First-principles data

compound  symmetry  case  functional  remark  result
Te4O9  R-3  electrons  HSE06+SOC  -  (PF/τ)_max (300 K) 4.6 ×10¹⁰ W/(m K² s); (PF/τ)_max (600 K) 12 ×10¹⁰ W/(m K² s); (PF/τ)_max (900 K) 18 ×10¹⁰ W/(m K² s)
MgInGaF6  P312  conduction electrons  HSE06+SOC  -  (PF/τ)_max (300 K) 15 ×10¹⁰ W/(m K² s); (PF/τ)_max (600 K) 37 ×10¹⁰ W/(m K² s); (PF/τ)_max (900 K) 56 ×10¹⁰ W/(m K² s)
chalcopyrite CdSiSb2  -  p-type carriers  r²SCAN+SOC  The undoped crystal's own electrons and holes change the coefficient by 10 μV/K or more up to 10¹⁹ per cm³ at 900 K, and the second set's often at heavier doping and lower temperature too. Those values hang on the gap, and on giving electrons and holes the same relaxation time. r2SCAN usually makes a gap too narrow. HSE06 gives these bands a gap of 0.84 eV  (PF/τ)_max (300 K) 4.6 ×10¹⁰ W/(m K² s); (PF/τ)_max (600 K) 17 ×10¹⁰ W/(m K² s); (PF/τ)_max (900 K) 34 ×10¹⁰ W/(m K² s)
La2Ti2O5Se2  C2/m  holes  r²SCAN+SOC  The undoped crystal's own electrons and holes change the coefficient by 10 μV/K or more up to 10¹⁸ per cm³ at 900 K, and the second set's often at heavier doping and lower temperature too. Those values hang on the gap, and on giving electrons and holes the same relaxation time. r2SCAN usually makes a gap too narrow. HSE06 gives these bands a gap of 1.50 eV  largest ratio of power factor to scattering time at 900 K with a thermopower of at least 100 μV/K in magnitude 15 ×10¹⁰ W/(m K² s)
Y2CrO6  C2/c  holes  r²SCAN+SOC  -  (PF/τ)_max (300 K) 24 ×10¹⁰ W/(m K² s); (PF/τ)_max (600 K) 27 ×10¹⁰ W/(m K² s); (PF/τ)_max (900 K) 26 ×10¹⁰ W/(m K² s)
AgBi2RhO6  R3  electrons  r²SCAN+SOC  The undoped crystal's own electrons and holes change the coefficient by 10 μV/K or more up to 10¹⁹ per cm³ at 300 K, up to 10²⁰ at 600 K and up to 10²⁰ at 900 K, and the second set's often at heavier doping and lower temperature too. Those values hang on the gap, and on giving electrons and holes the same relaxation time. r2SCAN usually makes a gap too narrow. HSE06 gives these bands a gap of 0.86 eV  (PF/τ)_max (300 K) 14 ×10¹⁰ W/(m K² s); (PF/τ)_max (600 K) 31 ×10¹⁰ W/(m K² s); (PF/τ)_max (900 K) 39 ×10¹⁰ W/(m K² s)
RbAu3Se2  P-3m1  p-type carriers  HSE06+SOC  -  (PF/τ)_max (300 K) 6.1 ×10¹⁰ W/(m K² s); (PF/τ)_max (600 K) 18 ×10¹⁰ W/(m K² s); (PF/τ)_max (900 K) 33 ×10¹⁰ W/(m K² s)
Hg3BeSe4  I-42m  p-type carriers  r²SCAN+SOC  The undoped crystal's own electrons and holes change the coefficient by 10 μV/K or more up to 10¹⁹ per cm³ at 600 K and up to 10¹⁹ at 900 K, and the second set's often at heavier doping and lower temperature too. Those values, of which some even have their sign reversed, hang on the gap, and on giving electrons and holes the same relaxation time. r2SCAN usually makes a gap too narrow. HSE06 gives these bands a gap of 0.71 eV  (PF/τ)_max (300 K) 8.5 ×10¹⁰ W/(m K² s); (PF/τ)_max (600 K) 30 ×10¹⁰ W/(m K² s); (PF/τ)_max (900 K) 52 ×10¹⁰ W/(m K² s)
Bi4V2O11  Cm  conduction electrons  HSE06+SOC  -  (PF/τ)_max (300 K) 5.9 ×10¹⁰ W/(m K² s); (PF/τ)_max (600 K) 11 ×10¹⁰ W/(m K² s); (PF/τ)_max (900 K) 14 ×10¹⁰ W/(m K² s)
MgSeO4  Cmcm  holes  r²SCAN+SOC  -  (PF/τ)_max (300 K) 16 ×10¹⁰ W/(m K² s); (PF/τ)_max (600 K) 37 ×10¹⁰ W/(m K² s); (PF/τ)_max (900 K) 47 ×10¹⁰ W/(m K² s)
Hg2CdTe2Se  Cmc2_1  p-type carriers  r²SCAN+SOC  The undoped crystal's own electrons and holes change the coefficient by 10 μV/K or more up to 10¹⁹ per cm³ at 300 K, up to 10²⁰ at 600 K and up to 10²⁰ at 900 K, and the second set's often at heavier doping and lower temperature too. Those values, of which some even have their sign reversed, hang on the gap, and on giving electrons and holes the same relaxation time. r2SCAN can close a real gap. HSE06 gives these bands a gap of 0.25 eV  (PF/τ)_max (300 K) 4.0 ×10¹⁰ W/(m K² s); (PF/τ)_max (600 K) 12 ×10¹⁰ W/(m K² s); (PF/τ)_max (900 K) 21 ×10¹⁰ W/(m K² s)
Ba2Zr3O8  C2/m  holes  HSE06+SOC  -  (PF/τ)_max (300 K) 22 ×10¹⁰ W/(m K² s); (PF/τ)_max (600 K) 31 ×10¹⁰ W/(m K² s); (PF/τ)_max (900 K) 32 ×10¹⁰ W/(m K² s)
Ga2GeO4  Ama2  p-type carriers  HSE06+SOC  -  (PF/τ)_max (300 K) 13 ×10¹⁰ W/(m K² s); (PF/τ)_max (600 K) 18 ×10¹⁰ W/(m K² s); (PF/τ)_max (900 K) 20 ×10¹⁰ W/(m K² s)
Ca3Si9B36C  R3m  p-type carriers  r²SCAN+SOC  -  (PF/τ)_max (300 K) 11 ×10¹⁰ W/(m K² s); (PF/τ)_max (600 K) 18 ×10¹⁰ W/(m K² s); (PF/τ)_max (900 K) 22 ×10¹⁰ W/(m K² s)
Ba3AsN  P6_3/mmc  conduction electrons  HSE06+SOC  -  largest ratio of power factor to scattering time at 300 K with a thermopower of at least 100 μV/K in magnitude 6.0 ×10¹⁰ W/(m K² s); largest ratio of power factor to scattering time at 600 K with a thermopower of at least 100 μV/K in magnitude 18 ×10¹⁰ W/(m K² s)
Sr3P4O13  P-1  conduction electrons  r²SCAN+SOC  -  (PF/τ)_max (300 K) 2.9 ×10¹⁰ W/(m K² s); (PF/τ)_max (600 K) 8.1 ×10¹⁰ W/(m K² s); (PF/τ)_max (900 K) 14 ×10¹⁰ W/(m K² s)
quartz-type GaAsO4  -  p-type carriers  r²SCAN+SOC  The holes are so heavy that they may hop rather than move in bands, which the calculation assumes  (PF/τ)_max (300 K) 12 ×10¹⁰ W/(m K² s); (PF/τ)_max (600 K) 11 ×10¹⁰ W/(m K² s); (PF/τ)_max (900 K) 9.9 ×10¹⁰ W/(m K² s)
BaLa2ZnO5  I4/mcm  conduction electrons  r²SCAN+SOC  -  (PF/τ)_max (300 K) 4.8 ×10¹⁰ W/(m K² s); (PF/τ)_max (600 K) 12 ×10¹⁰ W/(m K² s); (PF/τ)_max (900 K) 19 ×10¹⁰ W/(m K² s)
D023 Pd3In  -  conduction electrons  r²SCAN+SOC  The undoped crystal's own electrons and holes change the coefficient by 10 μV/K or more up to 10²¹ per cm³ at 300 K, up to 10²¹ at 600 K and up to 10²¹ at 900 K, and the second set's often at heavier doping and lower temperature too. Those values, of which some even have their sign reversed, hang on the overlap, and on giving electrons and holes the same relaxation time  (PF/τ)_max (300 K) 0.0071 ×10¹⁰ W/(m K² s); (PF/τ)_max (600 K) 0.93 ×10¹⁰ W/(m K² s); (PF/τ)_max (900 K) 10 ×10¹⁰ W/(m K² s)
CuTaO3  R-3  conduction electrons  HSE06+SOC  -  (PF/τ)_max (300 K) 34 ×10¹⁰ W/(m K² s); (PF/τ)_max (600 K) 43 ×10¹⁰ W/(m K² s); (PF/τ)_max (900 K) 43 ×10¹⁰ W/(m K² s)
Zn5Al2S8  I-4m2  conduction electrons  HSE06+SOC  -  (PF/τ)_max (300 K) 4.1 ×10¹⁰ W/(m K² s); (PF/τ)_max (600 K) 15 ×10¹⁰ W/(m K² s); (PF/τ)_max (900 K) 32 ×10¹⁰ W/(m K² s)
TeSe2O6  P21/c  electrons  r²SCAN+SOC  -  (PF/τ)_max (300 K) 7.6 ×10¹⁰ W/(m K² s); (PF/τ)_max (600 K) 21 ×10¹⁰ W/(m K² s); (PF/τ)_max (900 K) 31 ×10¹⁰ W/(m K² s)
ScF3  R-3c  holes  r²SCAN+SOC  The holes are so heavy that they may hop rather than move in bands, which the calculation assumes  (PF/τ)_max (300 K) 32 ×10¹⁰ W/(m K² s); (PF/τ)_max (600 K) 43 ×10¹⁰ W/(m K² s); (PF/τ)_max (900 K) 47 ×10¹⁰ W/(m K² s)
WMoSeS3  P3m1  electrons  r²SCAN+SOC  The undoped crystal's own electrons and holes change the coefficient by 10 μV/K or more up to 10¹⁸ per cm³ at 900 K, and the second set's often at heavier doping and lower temperature too. Those values hang on the gap, and on giving electrons and holes the same relaxation time. r2SCAN usually makes a gap too narrow. HSE06 gives these bands a gap of 1.08 eV  largest ratio of power factor to scattering time at 300 K with a thermopower of at least 100 μV/K in magnitude 4.4 ×10¹⁰ W/(m K² s); largest ratio of power factor to scattering time at 600 K with a thermopower of at least 100 μV/K in magnitude 23 ×10¹⁰ W/(m K² s)